{"compound": "WSb2O6", "space_group": "#7", "method": "r2SCAN+D4", "unit cell volume [Å³]": 252.4, "number of atoms in the cell": 18}
{"compound": "Ta4Nb2N3", "space_group": "#8", "method": "r²SCAN", "cell volume (Z = 2) [Å³]": 240.7, "volume per atom [Å³]": 13.37}